When full-Heusler Fe$_2$MnGe is calculated with r²SCAN, the average formation energy E$_f$ for a vacancy set is 0.50 eV.
We ran r²SCAN on HfNi (Pnma) and found that its average formation energy E$_f$ for a vacancy set is 2.13 eV.